Computed values

Calculations on Li3Nb2VCo3Al3 (Imm2) with HSE06 hybrid DFT yield a mean distance from V to its 8 nearest neighbours of 2.474 Å.